{"compound": "Pd4Ni3Sn2", "space_group": "C2/m, No. 12", "method": "PET-OMat-S (machine-learned potential)", "G_VRH [GPa]": 43.58, "isotropic Young's modulus in the Voigt–Reuss–Hill (VRH) scheme [GPa]": 119.6, "νH": 0.372, "aggregate compressional wave velocity VP [km s⁻¹]": 4.529, "shear sound speed (polycrystalline) [km s⁻¹]": 2.044, "ΘD (elastic) [K]": 279.3}
{"compound": "CsCuSe", "space_group": "Cmcm, No. 63", "method": "DFT-PBEsol", "G_VRH [GPa]": 6.26, "isotropic Young's modulus in the Voigt–Reuss–Hill (VRH) scheme [GPa]": 16.63, "νH": 0.328, "aggregate compressional wave velocity VP [km s⁻¹]": 2.383, "shear sound speed (polycrystalline) [km s⁻¹]": 1.206}
{"compound": "CaPbTi2O6", "space_group": "Pmm2", "method": "PET-OMat-S (machine-learned potential)", "G_VRH [GPa]": 36.69, "isotropic Young's modulus in the Voigt–Reuss–Hill (VRH) scheme [GPa]": 93.38, "νH": 0.273, "aggregate compressional wave velocity VP [km s⁻¹]": 4.680, "shear sound speed (polycrystalline) [km s⁻¹]": 2.617, "ΘD (elastic) [K]": 363.3}
{"compound": "Y2RuFeZn", "space_group": "Imm2, No. 44", "method": "PET-OMat-S (machine-learned potential)", "G_VRH [GPa]": 36.17, "isotropic Young's modulus in the Voigt–Reuss–Hill (VRH) scheme [GPa]": 96.59, "νH": 0.335, "aggregate compressional wave velocity VP [km s⁻¹]": 4.602, "shear sound speed (polycrystalline) [km s⁻¹]": 2.292, "ΘD (elastic) [K]": 285.5}